Simulation summary

DFT-r2SCAN gives CdHg6S7 in R3m a D_calc of 7.042 g/cm³, a mean distance to the closest neighbouring atom of 2.562 Å, a cell parameter a of 4.188 Å, a c-axis lattice parameter of 71.73 Å and an average of the 4 shortest interatomic distances from the S site of 2.564 Å.
r2SCAN+rVV10 predicts that amorphous In82Zn12W6 oxide (remark: a learned potential made the glass) has a material density of 6.84 g/cm³.